Computed values

| Formula | Space group | Method | Remark | Result |
|---|---|---|---|---|
| Nb2CSTe | P3m1 | rev-vdW-DF2 | - | unit-cell volume (5 atoms) 88.15 Å³ |
| Si7Ge | P-43m | GFN1-xTB (tight binding) | - | unit-cell volume 178.3 Å³; number of formula units Z 1 |
| Hf2GeAs3 | P-4m2 | DFT (PBEsol) | - | unit-cell volume 108.8 Å³; number of formula units Z 1; volume per atom 18.14 Å³ |
| lanthanum aluminum silver sulfide (LaAl4AgS8) | R3m | r2SCAN meta-GGA | - | unit-cell volume (hexagonal axes, 42 atoms) 863.0 Å³ |
| eulytine-type bismuth orthogermanate | - | HSE06 hybrid DFT | - | unit-cell volume 1193 Å³; number of atoms in the cell 76 |
| Sm-Cu-Al compound SmCuAl3 | P4/nmm | r2SCAN meta-GGA | - | unit-cell volume (Z = 10) 925.5 Å³; volume per atom 18.51 Å³ |
| Ba-Ca-Au compound BaCa2Au2 | I4/mmm | r2SCAN meta-GGA | - | unit-cell volume 311.7 Å³; number of formula units Z 2 |
| FeCoPt2 | Fm-3m | MACE-MPA-0 (machine-learned potential) | not the ground state | unit-cell volume 225.1 Å³; number of atoms in the cell 16; volume per atom 14.07 Å³ |